| formula | symmetry | method | result |
|---|---|---|---|
| Rb$_{5}$Sc$_{3}$Mo$_{2}$S$_{10}$ | C2/m | DFT (r2SCAN) | largest atomic moment 1.96 μB; magnetisation 0.00 T; lead of parallel spins over the best other order -24 meV per magnetic atom |
| Sr$_{3}$CuZnN$_{3}$ | I4mm | DFT (r2SCAN) | volume 18 Å³ per atom |